* Y5Cu in C2/m: r2SCAN avg. Bader vol. (Y) 28.0 Å3, avg. Bader vol. (Cu) 31.6 Å3
* BaNd2PtO5 in P4/mbm: r2SCAN avg. Bader vol. (Ba) 23.1 Å3, avg. Bader vol. (Nd) 15.6 Å3, avg. Bader vol. (Pt) 18.8 Å3, avg. Bader vol. (O) 12.7 Å3
* Nb2Fe3Cu in P6_3/mmc: r2SCAN avg. Bader vol. (Nb) 15.0 Å3, avg. Bader vol. (Fe) 12.7 Å3, avg. Bader vol. (Cu) 12.8 Å3
* Zr6P2N in C2/m: r2SCAN avg. Bader vol. (Zr) 17.3 Å3, avg. Bader vol. (P) 22.4 Å3, avg. Bader vol. (N) 12.4 Å3